Computed values

trigonal KIrS2 (potassium iridium sulfide) [P-3m1, #164], (11-20) surface plane, 7.3 Å slab | HSE12+SOC | surface ionization energy: 4.1 eV
triclinic C13H9N4S3 [P-1, #2] | r2SCAN+rVV10 shifted to the HSE06 gap | refractive index at long wavelengths: 2.26 | electronic permittivity: 5.12 | birefringence at long wavelengths: 1.156